Calculations on Ag2CdGeTe2Se2 [C2] with hybrid DFT (HSE06) yield a calculated band gap Eg of 0.80 eV. With DFT (r2SCAN), we obtain for W3Mo5 [Pmm2] a calculated band gap Eg of 0.00 eV. With hybrid DFT (HSE06), we obtain for FrCm(SO4)2 [P-3] a calculated band gap Eg of 6.80 eV. Experimentally, Al0.5In0.5N (alloy, wurtzite, P63mc) has an optical gap of 2.56 eV (film, sputtered on sapphire, degenerate n-type 10^20-10^21 cm-3, Burstein-Moss shifted). With hybrid DFT (HSE06), we obtain for InAlN2 [Pmn21] (-1.6% uniaxial strain along [010]) a calculated band gap Eg of 2.29 eV. With DFT (r2SCAN), we obtain for Ba3Ir4Zn2 [C2/m] a calculated band gap Eg of 0.00 eV. Calculations on CsCuFe2Se4 [Pma2] with DFT (r2SCAN) yield a calculated band gap Eg of 0.64 eV. Calculations on LiYCr2O8 [I-4m2] with hybrid DFT (HSE06) yield a calculated band gap Eg of 3.45 eV. With hybrid DFT (HSE06), we obtain for PbS2O3 [Pbca] a calculated band gap Eg of 4.77 eV.